Calculated properties

Task: estimate the r2SCAN result for Li2LaBiI6 (P2_1/m, no. 11).
Answer: total magnetic moment 0.00 μB per formula unit